Compound; Space group; Case; Method; Result
Rh2CuGe; Fm-3m; (100) surface, ending in half a plane of CuGe over 2 Rh; DFT (r2SCAN); "outer atoms move out from slab middle (Cu) 0.00 Å; outer atoms move out from slab middle (Ge) -0.31 Å"
(130)-oriented Ti₃SiN surface; Cmcm, no. 63; top layer Si, then Ti; DFT (r2SCAN); outer atoms move out from slab middle (Si) 0.12 Å
iridium germanide IrGe₂; C2/m, no. 12; (001)-oriented surface, top layer Ge, then Ir; DFT (r2SCAN); outer atoms move out from slab middle (Ge) -0.10 Å
ScRh2Al; Fm-3m; (100) surface, ending in half a plane of Rh over ScAl; DFT (r2SCAN); outer atoms move out from slab middle (Rh) -0.26 Å
CaGe(PO4)2; C2/m; (001) surface, ending in half a plane of Ca over O; DFT (r2SCAN); outer atoms move out from slab middle (Ca) -0.41 Å
ZnGa2O4; Imma; (110) surface, ending in half a plane of Ga over ZnGaO4; DFT (r2SCAN); outer atoms move out from slab middle (Ga) -0.85 Å
Sc2MgZr; P4/mmm; (101) surface, ending in half a plane of Zr over Sc; DFT (r2SCAN); outer atoms move out from slab middle (Zr) -0.32 Å
Mn₂O(BO₃); P2₁/c, no. 14; (121̄)-oriented surface, top layer O, then O, O and 2 O; r2SCAN+U; outer atoms move out from slab middle (O) -0.44 Å
Li-Pr-Bi compound Li₃PrBi₂; P3̄m1, no. 164; (0001)-oriented surface, top layer half a plane of Li, then Li and Bi; DFT (r2SCAN); outer atoms move out from slab middle (Li) -0.52 Å
(101)-oriented tetrapotassium decachloro-μ-oxodiruthenate surface; I4/mmm, no. 139; top layer half a plane of K, then 2 Cl; r2SCAN+rVV10; outer atoms move out from slab middle (K) -0.13 Å
(102)-oriented Al₄CON₂ surface; I4̄2m, no. 121; top layer Al₄CON₂, then Al₄CON₂; DFT (r2SCAN); "outer atoms move out from slab middle (C) 0.16 Å; outer atoms move out from slab middle (N) -0.03 Å; outer atoms move out from slab middle (O) -0.16 Å"
(112̄0)-oriented high-temperature Ba₃Y(BO₃)₃ surface; -; top layer BaO, then Ba; DFT (r2SCAN); "outer atoms move out from slab middle (Ba) -0.31 Å; outer atoms move out from slab middle (O) -0.06 Å"
Mg-Ga compound MgGa₂; P6₃/mmc, no. 194; (101̄0)-oriented surface, top layer half a plane of Mg, then Ga; DFT (r2SCAN); outer atoms move out from slab middle (Mg) -0.59 Å
Mg3Mo2Al18; Fd-3m; (110) surface, ending in half a plane of Al over half a plane of MgMo, 2 Al, 2 Al, half a plane of Al and Mg2MoAl4; DFT (r2SCAN); outer atoms move out from slab middle (Al) -0.23 Å
titanium palladium germanide TiPdGe; Pnma, no. 62; (210)-oriented surface, top layer Ge, then Ti; DFT (r2SCAN); outer atoms move out from slab middle (Ge) 0.08 Å
(011̄5)-oriented Ba₂La₂CoTe₂O₁₂ surface; R3̄, no. 148; top layer O (out of TeO₃), then LaO₂, Ba, O, TeO₂ (out of TeO₃), Co, TeO₃, O, Ba, LaO₂, LaO₂, Ba, O, TeO₃ and Co; r2SCAN+U; outer atoms move out from slab middle (O) -0.83 Å
tantalum nickel phosphide Ta₄NiP; P4/mcc, no. 124; (101)-oriented surface, top layer 2 Ta, then NiP; DFT (r2SCAN); outer atoms move out from slab middle (Ta) -0.20 Å
(100)-oriented La₃BiAsO surface; P2₁/m, no. 11; top layer La, then As; r2SCAN+rVV10; outer atoms move out from slab middle (La) -0.10 Å
(110)-oriented fluorite-type nickel disilicide surface; -; top layer NiSi₂, then NiSi₂; DFT (r2SCAN); "outer atoms move out from slab middle (Ni) -0.04 Å; outer atoms move out from slab middle (Si) 0.01 Å"
(111)-oriented B2 zirconium cobalt surface; Pm3̄m, no. 221; top layer half a plane of Zr, then Co; DFT (r2SCAN); outer atoms move out from slab middle (Zr) -0.16 Å
Y(SO4)(OH); P21/c; (100) surface, ending in OH over O and O; DFT (r2SCAN); "outer atoms move out from slab middle (H) 0.09 Å; outer atoms move out from slab middle (O) 0.08 Å"
thallium iron sulfide TlFe₂S₃; P2₁/m, no. 11; (100)-oriented surface, top layer S, then Tl; DFT (r2SCAN); outer atoms move out from slab middle (S) -0.03 Å
(103)-oriented Y₃SiS₂ surface; Immm, no. 71; top layer Y₃SiS₂, then Y₃SiS₂; DFT (r2SCAN); "outer atoms move out from slab middle (Y) -0.14 Å; outer atoms move out from slab middle (S) 0.01 Å; outer atoms move out from slab middle (Si) 0.17 Å"
magnesium zinc beryllium oxide MgZn₂BeO₄; I4̄2m, no. 121; (102)-oriented surface, top layer O, then MgZn₂BeO₂; DFT (r2SCAN); outer atoms move out from slab middle (O) -0.04 Å
U-Cu-Ga compound UCuGa; P6₃/mmc, no. 194; (0001)-oriented surface, top layer half a plane of U, then CuGa; DFT (r2SCAN); outer atoms move out from slab middle (U) 0.02 Å
(010)-oriented hydrazinium nickel sulfate surface; P1̄, no. 2; top layer H, then O; r2SCAN+U+rVV10; outer atoms move out from slab middle (H) -0.34 Å
Mn2AlB2; P4/mbm; (100) surface, ending in Mn over B; DFT (r2SCAN); outer atoms move out from slab middle (Mn) 0.18 Å
Sr2IrO5; Pnma; (001) surface, ending in SrO over 2 O; DFT (r2SCAN); "outer atoms move out from slab middle (O) -0.05 Å; outer atoms move out from slab middle (Sr) -0.25 Å"
strontium vanadium oxide SrV₄O₈; C2/m, no. 12; (112̄)-oriented surface, top layer 2 O, then 2 V; DFT (r2SCAN); outer atoms move out from slab middle (O) -0.12 Å
magnesium tantalum oxide Mg₃Ta₆O₁₁; P3̄m1, no. 164; (0001)-oriented surface, top layer half a plane of Mg, then Mg and 3 O; DFT (r2SCAN); outer atoms move out from slab middle (Mg) -0.02 Å
Ho3GaS6; Cmc21; (010) surface, ending in 2 S over S; DFT (r2SCAN); outer atoms move out from slab middle (S) 0.23 Å
(210)-oriented NaCl-type strontium monotelluride surface; -; top layer SrTe, then SrTe; r2SCAN+rVV10; "outer atoms move out from slab middle (Sr) -0.16 Å; outer atoms move out from slab middle (Te) 0.08 Å"